Simulation summary

Within HSE06 hybrid DFT, MoCu3Zn2 (space group P4/mmm) (remark: doubtful: it includes the strain energy of another functional's geometry) is found to have an E$_{form}$ of 0.05 eV/atom. antifluorite K2Se (space group Fm-3m) (on the r2SCAN+rVV10 structure) was studied in G₀W₀@HSE06, where its calculated smallest direct band-gap energy E$_g$,dir equals 4.44 eV. A Mg-on-Ba antisite defect (MgBa) in double perovskite Ba$_2$MgMoO$_6$ was studied in DD-RSH-CAM, where its acceptor ionization energy (0/-1) equals 3.95 eV and its transition level ε(0/-1) measured down from the CBM equals 0.54 eV. Within PET-OMat-S (machine-learned potential), CsKZn$_2$Sb$_2$ (space group P-3m1) is found to have a bulk modulus of 23 GPa. NdCrOS2 (space group C2/m) was studied in r2SCAN meta-GGA, where its principal EFG component V$_{zz}$ at the O site equals 3.61 ×10²¹ V/m², its asymmetry parameter of the electric field gradient at O equals 0.15, its magnitude of the O quadrupole coupling constant equals 2.23 MHz and its highest zero-field quadrupole resonance frequency of the O nuclei equals 0.667 MHz. Within HSE06 hybrid DFT, Ba$_6$AgAu$_2$P (space group R3) is found to have a calculated band gap of 0.00 eV. a (31-2)-oriented CuHgInTe$_3$ surface (space group Cm) was studied in r2SCAN+rVV10, where its surface energy equals 0.41 J/m². Within r2SCAN meta-GGA, Ca$_4$Pd$_2$AgAu (space group R-3m) is found to have a nearest-neighbour Ca–Au distance of 3.05 angstrom, a nearest-neighbour Ca–Pd distance of 3.06 angstrom and a nearest-neighbour Ca–Ag distance of 3.11 angstrom. Within HISS+SOC, SrSn$_4$S$_5$ (space group Immm) is found to have an orientationally averaged effective hole mass (harmonic average) of 0.121 m0. LiSr$_3$OsO$_6$ (space group R-3c) was studied in r2SCAN meta-GGA, where its density of states effective mass for electrons equals 6.7 m0, its conduction-band effective DOS at room temperature equals 4.4e+20 cm⁻³, its ΔE to next CB (same spin) equals 0.00 eV, its valence-band hole effective mass equals 11 m0, its density of states effective mass of holes equals 21 m0 and its valence band effective density of states N$_v$ at room temperature equals 2.4e+21 cm⁻³. Sc$_2$ZrSnB (space group P4/mmm) was studied in r2SCAN meta-GGA (remark: metallic, and in good metals electrons carry most of the heat), where its ratio of bulk to shear moduli (K/G) equals 1.25, its longitudinal sound velocity equals 6.32 km s⁻¹, its S-wave velocity V$_S$ equals 3.93 km s⁻¹, its average sound velocity equals 4.33 km s⁻¹, its Debye temperature equals 475 K and its κ$_{ph}$,min equals 1.1 W m⁻¹ K⁻¹. Free carriers (electrons) in InS (space group I4/mmm) was studied in HSE06 with spin–orbit coupling, where its maximum power factor per unit relaxation time (PF/τ) at room temperature equals 9.7 ×10¹⁰ W/(m K² s), its maximum power factor per unit relaxation time (PF/τ) at 600 K equals 30 ×10¹⁰ W/(m K² s) and its maximum power factor per unit relaxation time (PF/τ) at 900 K equals 53 ×10¹⁰ W/(m K² s).